EuGd₂Te₄ (space group Pnma, #62) by DFT-r2SCAN (remark: the magnetic order is undecided) => maximum atomic magnetic moment μ_max 7.02 μ_B, magnetic polarization J 0.00 T, ferromagnetic stabilization energy relative to the lowest competing magnetic order -1 meV per magnetic atom
TaV₂C (space group P4/nmm, #129) by DFT-r2SCAN => maximum atomic magnetic moment μ_max 0.74 μ_B, magnetic polarization J 0.00 T, absolute value of the spin polarization at E_F 0.00 %, ferromagnetic stabilization energy relative to the lowest competing magnetic order -17 meV per magnetic atom